Calculations on Ni5AlSb (space group P4/mmm) with DFT (r2SCAN) yield an interband ε2 (0.5 eV) of 35, an interband ε2 (0.75 eV) of 69, an interband ε2 (1 eV) of 90, an interband ε2 (1.25 eV) of 62, an interband ε2 (1.5 eV) of 42 and an interband ε2 (2 eV) of 20.
With DFT (r2SCAN), we obtain for Rh4 Ru1 Ta5 (space group P4/mmm) an interband ε2 (3 eV) of 21 and an interband ε2 (5 eV) of 13.